1. amorphous Hf61Sc39 oxide: r²SCAN+rVV10 (remark: a learned potential made the glass) mass density 7.425 g/cm^3, Young's modulus 139.664 GPa, mean number of nearest neighbours around a cation 6.144, average bond length 2.098 Å, formation energy per atom -3.751 eV per atom
2. Fe₂GaCrO₆ [Cm]: r²SCAN+U ρ 5.03 g/cm^3, E_hull (compound itself excluded from the hull) 31 meV per atom
3. 1T-TiTe₂: vdW-DF3-opt2 ρ 6.38 g/cm^3, E_hull (compound itself excluded from the hull) -28 meV per atom, DOS at the Fermi level 0.51 per eV per atom [experiment: density = 6.24 g/cm³]
4. ordered Hf₀.₅Zr₀.₅Se₀.₅S₂.₅ [Pm]: DFT (r2SCAN) ρ 4.78 g/cm^3, E_hull (compound itself excluded from the hull) 18 meV per atom, crystal binding energy relative to isolated atoms 5.04 eV per atom
5. Nd₆Ge₂RuS₁₄ [P3]: DFT (r2SCAN) ρ 5.01 g/cm^3, E_hull (compound itself excluded from the hull) 1 meV per atom
6. MgMn2Rh2P4 [P21/c]: r²SCAN+rVV10 ρ 6.31 g/cm^3, E_hull (compound itself excluded from the hull) 91 meV per atom, crystal binding energy relative to isolated atoms 4.49 eV per atom, DOS at the Fermi level 0.37 per eV per atom
7. NbMo₃₁O₄₈ [R3]: r²SCAN+U ρ 6.62 g/cm^3, E_hull (compound itself excluded from the hull) 26 meV per atom, DOS at the Fermi level 0.14 per eV per atom
8. In₄Ga₂Bi [Cmmm]: DFT (r2SCAN) (remark: elastically unstable) ρ 7.51 g/cm^3
9. La8IrPt5 [I-4]: DFT (r2SCAN) ρ 9.95 g/cm^3
10. Be₇Sn₈BiAs₁₆ [I4̄]: DFT (r2SCAN) ρ 5.35 g/cm^3, E_hull (compound itself excluded from the hull) 77 meV per atom, crystal binding energy relative to isolated atoms 3.30 eV per atom, DOS at the Fermi level 0.21 per eV per atom
11. ordered Mg₀.₆Zn₀.₄Se [I4̄m2]: hybrid DFT (HSE06) ρ 3.968 g/cm^3, avg. NN distance rNN 2.526 Å, unit cell dimension a 4.128 Å, unit-cell parameter c 29.40 Å, ⟨dNN⟩ (Zn site, 4-fold coordination) 2.487 Å
12. Mg₃O(OH)₄ [P3̄m1]: r²SCAN+rVV10 ρ 2.66 g/cm^3, E_hull (compound itself excluded from the hull) 17 meV per atom, crystal binding energy relative to isolated atoms 4.50 eV per atom
13. UHf₄N₅ [R3̄m]: DFT (r2SCAN) ρ 13.94 g/cm^3, E_hull (compound itself excluded from the hull) 14 meV per atom, crystal binding energy relative to isolated atoms 7.34 eV per atom, DOS at the Fermi level 0.35 per eV per atom
14. amorphous Hf₀.₄₉Ta₀.₂₃Mg₀.₁₇Al₀.₁₁O₁.₈₉: r²SCAN+rVV10 (remark: a learned potential made the glass) mass density 7.80 g/cm^3
15. Pa2SnO2 [I4/mmm]: DFT (r2SCAN) ρ 10.57 g/cm^3, E_hull (compound itself excluded from the hull) -11 meV per atom, crystal binding energy relative to isolated atoms 6.77 eV per atom, DOS at the Fermi level 0.68 per eV per atom
16. beta-MnSe: r²SCAN+rVV10 ρ 4.54 g/cm^3, E_hull (compound itself excluded from the hull) 23 meV per atom, crystal binding energy relative to isolated atoms 3.99 eV per atom [experiment: MnSe (Fm-3m): density = 5.55 g/cm³ (288 K); MnSe (α, Fm-3m): cohesive energy = 697.5 kJ/mol (298 K, mass spectrometry)]